Compound; Space group; measured; Functional; Remark; ΔHf [eV per atom]
yttrium boride (Y₅B); R3̄m; -; r2SCAN-L; doubtful: it includes the strain energy of another functional's geometry; 0.03
SnSrGeO₅; C2/c; -; r2SCAN+rVV10; -; -2.36
BeWH4CO4; F-43m; -; r2SCAN+rVV10; -; -1.47
Mg-Ni-Bi compound MgNiBi; P4/nmm; -; r²SCAN; -; -0.16
La-Rh-Au-Ga compound LaRhAuGa₂; P4/nmm; -; PBEsol; -; -0.73
Ni4B3; C2/c; Ni4B3 (orthorhombic, Pnma): formation enthalpy -179.1 kJ/mol (298 K); r²SCAN; -; -0.28
rubidium nickel arsenide (RbNiAs); P4/nmm; -; r²SCAN; -; -0.39
aluminum niobium boride (AlNb₂B₆); P6/mmm; -; LDA; -; -0.53